DFT results

r²SCAN gives La$_{8}$RuIn$_{2}$ in C2/m, No. 12 a La 5d partial density of states at the Fermi level per eV per La atom of 0.90, a La 4f partial density of states at the Fermi level per eV per La atom of 0.11, a Ru 4d partial density of states at the Fermi level per eV per Ru atom of 0.41, an In 5s partial density of states at the Fermi level per eV per In atom of 0.015 and an In 5p partial density of states at the Fermi level per eV per In atom of 0.19.
r²SCAN predicts that CoRh$_{2}$Ir$_{9}$ in P4/mmm, No. 123 has a Co 3d partial density of states at the Fermi level per eV per Co atom of 0.88, a Rh 4d partial density of states at the Fermi level per eV per Rh atom of 0.91 and an Ir 5d partial density of states at the Fermi level per eV per Ir atom of 0.90.
r²SCAN predicts that YZr$_{3}$N$_{4}$ in Pm$\bar{3}$m, No. 221 has an Y 4d partial density of states at the Fermi level per eV per Y atom of 0.25, a Zr 4d partial density of states at the Fermi level per eV per Zr atom of 0.51 and a N 2p partial density of states at the Fermi level per eV per N atom of 0.096.
r²SCAN gives La2Zn3Ga in Fmmm a La 5d partial density of states at the Fermi level per eV per La atom of 1.25, a La 4f partial density of states at the Fermi level per eV per La atom of 0.086, a Zn 3d partial density of states at the Fermi level per eV per Zn atom of 0.013, a Ga 4s partial density of states at the Fermi level per eV per Ga atom of 0.009 and a Ga 4p partial density of states at the Fermi level per eV per Ga atom of 0.43.
r2SCAN+rVV10 gives NaCl-type erbium monobismuthide an Er 5d partial density of states at the Fermi level per eV per Er atom of 0.14, a Bi 6s partial density of states at the Fermi level per eV per Bi atom of 0.001 and a Bi 6p partial density of states at the Fermi level per eV per Bi atom of 0.080.
r²SCAN predicts that Zr$_{3}$Ru$_{4}$Al in R$\bar{3}$m, No. 166 has a Zr 4d partial density of states at the Fermi level per eV per Zr atom of 0.27, a Ru 4d partial density of states at the Fermi level per eV per Ru atom of 0.29 and an Al 3p partial density of states at the Fermi level per eV per Al atom of 0.27.
r²SCAN predicts that Pd$_{2}$Te$_{2}$Se in P2$_{1}$/m, No. 11 has a Pd 4d partial density of states at the Fermi level per eV per Pd atom of 0.34, a Te 5s partial density of states at the Fermi level per eV per Te atom of 0.033, a Te 5p partial density of states at the Fermi level per eV per Te atom of 0.56 and a Se 4p partial density of states at the Fermi level per eV per Se atom of 0.39.
r²SCAN predicts that Ni$_{2}$RuIr in I$\bar{4}$m2, No. 119 has a Ni 3d partial density of states at the Fermi level per eV per Ni atom of 0.79, a Ru 4d partial density of states at the Fermi level per eV per Ru atom of 1.02 and an Ir 5d partial density of states at the Fermi level per eV per Ir atom of 0.71.
r²SCAN gives ThRuSi3 in I4mm a Th 6d partial density of states at the Fermi level per eV per Th atom of 0.26, a Th 5f partial density of states at the Fermi level per eV per Th atom of 0.24, a Ru 4d partial density of states at the Fermi level per eV per Ru atom of 0.38 and a Si 3p partial density of states at the Fermi level per eV per Si atom of 0.17.
r²SCAN gives La$_{4}$IrSn in P2$_{1}$/m, No. 11 a La 5d partial density of states at the Fermi level per eV per La atom of 0.73, a La 4f partial density of states at the Fermi level per eV per La atom of 0.076, an Ir 5d partial density of states at the Fermi level per eV per Ir atom of 0.20, a Sn 5s partial density of states at the Fermi level per eV per Sn atom of 0.024 and a Sn 5p partial density of states at the Fermi level per eV per Sn atom of 0.29.
r²SCAN gives CaNi$_{2}$Si$_{3}$ in Cmcm, No. 63 a Ca 3d partial density of states at the Fermi level per eV per Ca atom of 0.19, a Ni 3d partial density of states at the Fermi level per eV per Ni atom of 0.20 and a Si 3p partial density of states at the Fermi level per eV per Si atom of 0.18.
r²SCAN predicts that Hf$_{2}$IrCu in Fm$\bar{3}$m, No. 225 has a Hf 5d partial density of states at the Fermi level per eV per Hf atom of 0.82, an Ir 5d partial density of states at the Fermi level per eV per Ir atom of 0.35 and a Cu 3d partial density of states at the Fermi level per eV per Cu atom of 0.16.